Simulation summary

DFT-PBEsol gives LaRhSi (P213, cubic) a volume of the conventional unit cell of 254.2 Å³, a number of atoms in the cell of 12 and a volume per atom of 21.18 Å³.
DFT (r2SCAN) gives Fe2Ni3Pt3 (Im-3m) a volume of the conventional unit cell of 413.8 Å³ and a number of formula units Z of 4.
r2SCAN+D3(BJ)-ATM predicts that quartz-type gallium orthophosphate has a volume of the conventional unit cell (18 atoms) of 227.0 Å³.
DFT-PBEsol gives ZrMoSi (P-62m) a volume of the conventional unit cell of 148.0 Å³, a number of atoms in the cell of 9 and a volume per atom of 16.44 Å³.
DFT (r2SCAN) gives Ga2Ti2O7 (C2/m, monoclinic) a volume of the conventional unit cell (44 atoms) of 521.0 Å³ and a volume per atom of 11.84 Å³.
r2SCAN+rVV10 predicts that Fr2ReCl6 (Fm-3m, cubic) has a volume of the conventional unit cell of 1102 Å³ and a number of formula units Z of 4.
DFT (r2SCAN) predicts that Ga2SiO3 (P21, monoclinic) has a volume of the conventional unit cell (Z = 10) of 871.2 Å³.
r2SCAN+SOC gives YZrTe (P4/nmm, tetragonal) a volume of the conventional unit cell of 150.2 Å³ and a number of atoms in the cell of 6.